At the r2SCAN+rVV10 level, triclinic C$_{13}$H$_{11}$FeNO in #2 shows a C 2p orbital occupancy per atom of 2.8, an occupied C 2p band center relative to the valence band maximum of -5.23 eV, an O 2p orbital occupancy per atom of 4.6 and an occupied O 2p band center relative to the valence band maximum of -3.80 eV.
According to HSE06 hybrid DFT, MgZn4Se5 in P3m1 has a calculated E$_{g}$ (direct) of 2.51 eV.
According to r2SCAN+rVV10, YPd$_{3}$(111) on top of Ba$_{3}$Nb$_{2}$O$_{8}$(0001) (remark: this method failed a lab check: work of separation) has a work of separation W$_{sep}$ of 1.21 J m-2.
At the r2SCAN+U level, monoclinic BaMn$_{2}$Fe$_{4}$O$_{11}$ in #9 shows a shear modulus G of 83.7 GPa, a Young's modulus E of 215 GPa, a ν of 0.29, a theoretical density of 5.47 g/cm^3, a bulk modulus of 159 GPa and a universal anisotropy factor A$_{U}$ of 0.40.
At the r2SCAN+rVV10 level, rhombohedral RbYSe$_{2}$ in #166 shows a mean atoms-in-molecules (AIM) charge on Rb of 0.79 e, a mean atoms-in-molecules (AIM) charge on Y of 1.98 e and a mean atoms-in-molecules (AIM) charge on Se of -1.38 e.
According to r2SCAN+rVV10 with HSE06 band edges, CoAl(110) on top of NaTaO$_{3}$(001) (orthorhombic perovskite structure) has an n-type Schottky barrier of -0.08 eV.
At the r2SCAN meta-GGA level, the 121Sb Mössbauer resonance in tetragonal Sr$_{2}$Pt$_{4}$Zn$_{3}$Sb in #115 shows a Sb isomer shift δ (vs. InSb) of 1.35 mm/s, a signed quadrupole coupling constant (QCC) of Sb of 1.85 mm/s, a principal EFG component V$_{zz}$ at the Sb site of -4.21 ×10²¹ V/m² and a Sb quadrupolar asymmetry parameter η$_{Q}$ of 0.00.
According to r2SCAN+rVV10, the chalcopyrite ZnSiSb$_{2}$(101) surface (remark: may be polar) has a surface formation energy of 0.85 J m-2.